DFT results

[r²SCAN with HSE06 band edges] rhombohedral SmOF, samarium interstitial (remark: 4f levels left out): (+3/+2) thermodynamic transition level above the valence band edge = 3.73 eV, (+3/+2) thermodynamic transition level below the conduction band edge = 2.51 eV, (+2/+1) thermodynamic transition level above the valence band edge = 4.04 eV, (+2/+1) thermodynamic transition level below the conduction band edge = 2.20 eV, (+1/0) thermodynamic transition level above the valence band edge = 5.03 eV, (+1/0) thermodynamic transition level below the conduction band edge = 1.21 eV
[r2SCAN meta-GGA] PdTl2 [I4/mcm]: 4d-projected local density of states at the Fermi level per eV per palladium atom = 0.25, 6s-projected local density of states at the Fermi level per eV per thallium atom = 0.087, 6p-projected local density of states at the Fermi level per eV per thallium atom = 0.36